crystal & space group & system & functional & remark & result \\
\hline
trigonal SrMg$_2$Sb$_2$ & No. 164 & substitutional manganese on the magnesium site (Mn$_{Mg}$), optimal growth conditions for forming the defect & r2SCAN+rVV10 with HSE06 band edges & - & formation energy with Fermi level at valence band top (charge -1) 1.57 eV; formation energy with Fermi level at valence band top (charge -2) 3.39 eV \\
tetragonal Ca$_4$Bi$_2$O & No. 139 & bismuth self-interstitial (Bi$_{i}$), optimal growth conditions for forming the defect & r2SCAN+rVV10 with HSE06 band edges & - & formation energy with Fermi level at valence band top (charge -1) 3.46 eV \\
monoclinic zirconium trisulfide (ZrS$_3$) & No. 11 & substitutional chlorine on the sulfur site (Cl$_{S}$), 2e site at (0.74, 0.25, 0.45), most favorable growth conditions for the defect & r2SCAN+rVV10 with HSE06 band edges & further charges may be stable & formation energy with Fermi level at valence band top (charge +1) -0.53 eV; formation energy with Fermi level at valence band top (charge 0) 1.33 eV \\
SnPO3F & P21/c & In on Sn's site, in the growth that favours it most & r2SCAN+rVV10 with HSE06 band edges & - & formation energy with Fermi level at valence band top (charge +1) -0.09 eV; formation energy with Fermi level at valence band top (charge 0) 1.28 eV; formation energy with Fermi level at valence band top (charge -1) 3.18 eV \\
rhombohedral yttrium oxyfluoride & No. 166 & substitutional magnesium on the yttrium site (Mg$_{Y}$), optimal growth conditions for forming the defect & r2SCAN with HSE06 band edges & - & formation energy with Fermi level at valence band top (charge +2) 0.12 eV; formation energy with Fermi level at valence band top (charge +1) 0.87 eV; formation energy with Fermi level at valence band top (charge 0) 2.72 eV; formation energy with Fermi level at valence band top (charge -1) 3.96 eV \\
chalcopyrite In$_{0.5}$Ga$_{0.5}$P & No. 122 & hydrogen interstitial defect (H$_{i}$), optimal growth conditions for forming the defect & r2SCAN with HSE06 band edges & - & formation energy with Fermi level at valence band top (charge +1) 0.93 eV; formation energy with Fermi level at valence band top (charge -1) 3.52 eV \\
monoclinic Ag$_2$HgGeTe$_2$S$_2$ & No. 5 & germanium vacancy (V$_{Ge}$), optimal growth conditions for forming the defect & r2SCAN+rVV10 with HSE06 band edges & - & formation energy with Fermi level at valence band top (charge +2) 0.90 eV; formation energy with Fermi level at valence band top (charge +1) 1.60 eV; formation energy with Fermi level at valence band top (charge 0) 1.65 eV; formation energy with Fermi level at valence band top (charge -1) 2.47 eV; formation energy with Fermi level at valence band top (charge -2) 3.39 eV; formation energy with Fermi level at valence band top (charge -3) 4.62 eV \\
beta-Si3N4 & P63/m & interstitial C, in the growth that favours it most & r2SCAN with HSE06 band edges & - & formation energy with Fermi level at valence band top (charge +4) 3.15 eV; formation energy with Fermi level at valence band top (charge +3) 3.26 eV; formation energy with Fermi level at valence band top (charge +2) 3.75 eV; formation energy with Fermi level at valence band top (charge +1) 4.62 eV \\
Y$_2$ZnSe$_4$ spinel & - & substitutional terbium on the yttrium site (Tb$_{Y}$), optimal growth conditions for forming the defect & r2SCAN+rVV10 with HSE06 band edges & - & formation energy with Fermi level at valence band top (charge 0) 0.11 eV \\
rock-salt calcium sulphide & - & hydrogen interstitial defect (H$_{i}$), optimal growth conditions for forming the defect & r2SCAN with HSE06 band edges & - & formation energy with Fermi level at valence band top (charge +1) 0.23 eV; formation energy with Fermi level at valence band top (charge 0) 2.84 eV; formation energy with Fermi level at valence band top (charge -1) 4.64 eV \\
tetragonal ordered In$_{0.5}$Al$_{0.5}$N & No. 122 & substitutional silicon on the aluminum site (Si$_{Al}$), in equilibrium with the host's decomposition products & r2SCAN with HSE06 band edges & - & formation energy with Fermi level at valence band top (charge +1) -2.27 eV; formation energy with Fermi level at valence band top (charge 0) 0.24 eV \\
X1-lutetium oxyorthosilicate & - & substitutional aluminum on the silicon site (Al$_{Si}$), optimal growth conditions for forming the defect & r2SCAN with HSE06 band edges & further charges may be stable & formation energy with Fermi level at valence band top (charge +1) 2.25 eV; formation energy with Fermi level at valence band top (charge 0) 1.66 eV; formation energy with Fermi level at valence band top (charge -1) 3.15 eV \\
diamond-cubic germanium & No. 227 & nitrogen on a lattice site (N$_{Ge}$), optimal growth conditions for forming the defect & r2SCAN with HSE06 band edges & - & formation energy with Fermi level at valence band top (charge -1) 3.85 eV; formation energy with Fermi level at valence band top (charge -2) 4.87 eV; formation energy with Fermi level at valence band top (charge -3) 5.74 eV \\
tetragonal BeZnSi$_2$As$_4$ & No. 82 & antisite zinc on the beryllium sublattice (Zn$_{Be}$), optimal growth conditions for forming the defect & r2SCAN with HSE06 band edges & - & formation energy with Fermi level at valence band top (charge 0) 0.03 eV \\
orthorhombic stannous oxide (SnO) & No. 31 & substitutional indium on the tin site (In$_{Sn}$), optimal growth conditions for forming the defect & r2SCAN+rVV10 with HSE06 band edges & further charges may be stable & formation energy with Fermi level at valence band top (charge 0) 1.03 eV; formation energy with Fermi level at valence band top (charge -1) 1.95 eV \\
monoclinic LiPrO$_2$ & No. 14 & antisite praseodymium on the lithium sublattice (Pr$_{Li}$), optimal growth conditions for forming the defect & r2SCAN with HSE06 band edges & further charges may be stable & formation energy with Fermi level at valence band top (charge +2) -4.92 eV; formation energy with Fermi level at valence band top (charge +1) -0.90 eV; formation energy with Fermi level at valence band top (charge 0) 3.41 eV; formation energy with Fermi level at valence band top (charge -1) 7.97 eV \\
ZB gallium(III) arsenide & - & substitutional nickel on the gallium site (Ni$_{Ga}$), optimal growth conditions for forming the defect & r2SCAN with HSE06 band edges & - & formation energy with Fermi level at valence band top (charge +1) 1.43 eV; formation energy with Fermi level at valence band top (charge 0) 1.40 eV; formation energy with Fermi level at valence band top (charge -1) 1.78 eV; formation energy with Fermi level at valence band top (charge -2) 3.00 eV; formation energy with Fermi level at valence band top (charge -3) 4.83 eV \\
La2GaN3 & C2/c & Mg on Ga's site, in equilibrium with the phases into which the crystal would decompose & r2SCAN with HSE06 band edges & further charges may be stable & formation energy with Fermi level at valence band top (charge +1) 2.57 eV; formation energy with Fermi level at valence band top (charge 0) 1.68 eV; formation energy with Fermi level at valence band top (charge -1) 1.86 eV \\
orthorhombic CsNbB$_2$O$_6$ & No. 31 & substitutional barium on the cesium site (Ba$_{Cs}$), optimal growth conditions for forming the defect & r2SCAN with HSE06 band edges & further charges may be stable & formation energy with Fermi level at valence band top (charge +1) -3.26 eV \\
orthorhombic Sr$_3$AlAs$_3$ & No. 64 & aluminum vacancy (V$_{Al}$), optimal growth conditions for forming the defect & r2SCAN+rVV10 with HSE06 band edges & further charges may be stable & formation energy with Fermi level at valence band top (charge -3) 3.74 eV \\
orthorhombic ZnSiN2 & Pna21 & Si vacancy, in the growth that favours it most & r2SCAN with HSE06 band edges & further charges may be stable & formation energy with Fermi level at valence band top (charge -4) 18.67 eV \\
orthorhombic Ca$_2$Al$_2$Hf$_2$O$_9$ & No. 60 & substitutional silicon on the aluminum site (Si$_{Al}$), optimal growth conditions for forming the defect & r2SCAN with HSE06 band edges & - & formation energy with Fermi level at valence band top (charge +1) -4.17 eV; formation energy with Fermi level at valence band top (charge -1) 8.23 eV \\
tetragonal BaLa$_2$ZnS$_5$ & No. 140 & antisite lanthanum on the zinc sublattice (La$_{Zn}$), optimal growth conditions for forming the defect & r2SCAN with HSE06 band edges & - & formation energy with Fermi level at valence band top (charge +1) 1.13 eV; formation energy with Fermi level at valence band top (charge 0) 3.45 eV \\
monoclinic C$_7$H$_6$Cl$_2$N$_4$ & No. 14 & chlorine vacancy (V$_{Cl}$), 4e site (0.21, 0.54, 0.84), in equilibrium with the decomposition products of the host & r2SCAN+rVV10 with HSE06 band edges & - & formation energy with Fermi level at valence band top (charge +1) 0.70 eV; formation energy with Fermi level at valence band top (charge 0) 1.55 eV; formation energy with Fermi level at valence band top (charge -1) 5.17 eV \\
alpha-potassium hydrogen difluoride & No. 140 & substitutional calcium on the potassium site (Ca$_{K}$), optimal growth conditions for forming the defect & r2SCAN with HSE06 band edges & further charges may be stable & formation energy with Fermi level at valence band top (charge +1) -4.22 eV; formation energy with Fermi level at valence band top (charge 0) 4.40 eV \\
monoclinic Na$_2$Cu$_2$ZrS$_4$ & No. 12 & sulfur self-interstitial (S$_{i}$), optimal growth conditions for forming the defect & r2SCAN with HSE06 band edges & - & formation energy with Fermi level at valence band top (charge +2) 2.12 eV; formation energy with Fermi level at valence band top (charge +1) 1.84 eV; formation energy with Fermi level at valence band top (charge 0) 1.76 eV \\
zircon-type hafnium orthosilicate & - & substitutional molybdenum on the silicon site (Mo$_{Si}$), optimal growth conditions for forming the defect & r2SCAN with HSE06 band edges & - & formation energy with Fermi level at valence band top (charge +2) -4.00 eV; formation energy with Fermi level at valence band top (charge +1) -1.02 eV; formation energy with Fermi level at valence band top (charge 0) 2.75 eV; formation energy with Fermi level at valence band top (charge -1) 7.96 eV; formation energy with Fermi level at valence band top (charge -2) 14.50 eV; formation energy with Fermi level at valence band top (charge -3) 20.68 eV \\
wurtzite indium(III) arsenide & No. 186 & substitutional nickel on the indium site (Ni$_{In}$), optimal growth conditions for forming the defect & r2SCAN+rVV10 with HSE06 band edges & - & formation energy with Fermi level at valence band top (charge +2) 2.34 eV; formation energy with Fermi level at valence band top (charge 0) 1.76 eV; formation energy with Fermi level at valence band top (charge -1) 2.02 eV; formation energy with Fermi level at valence band top (charge -2) 3.07 eV \\
monoclinic Ge$_2$SiO$_6$ & No. 15 & hydrogen interstitial defect (H$_{i}$), optimal growth conditions for forming the defect & r2SCAN with HSE06 band edges & - & formation energy with Fermi level at valence band top (charge +1) -2.29 eV; formation energy with Fermi level at valence band top (charge 0) 2.39 eV; formation energy with Fermi level at valence band top (charge -1) 6.53 eV \\
monoclinic yttria & No. 12 & lithium interstitial defect (Li$_{i}$), optimal growth conditions for forming the defect & r2SCAN with HSE06 band edges & further charges may be stable & formation energy with Fermi level at valence band top (charge +1) -3.33 eV \\
InGaO3 & R-3 & interstitial Ga, in the growth that favours it most & r2SCAN with HSE06 band edges & further charges may be stable & formation energy with Fermi level at valence band top (charge +3) -7.09 eV; formation energy with Fermi level at valence band top (charge +2) -3.82 eV; formation energy with Fermi level at valence band top (charge 0) 2.92 eV \\
triclinic ZnIn₂Te₃Se & P1 & In-site Tb, site 1a at 0.48 0.52 1.0, in the growth that favours it most & r2SCAN+rVV10 with HSE06 band edges & - & formation energy with Fermi level at valence band top (charge 0) 1.86 eV; formation energy with Fermi level at valence band top (charge -1) 4.01 eV \\